Calculated properties

- Rb2Pu3O8(SeO3)2 (P-1, No. 2): DFT-HSE06 calculated electronic band gap 2.7 eV
- SiOCl2 (P-1, No. 2): r²SCAN+rVV10 hole effective mass along a direction 19° from [10−1] 2.1 mₑ, hole effective mass along a direction 7° from [1−10] 4.9 mₑ, hole effective mass along a direction 12° from [111] 19 mₑ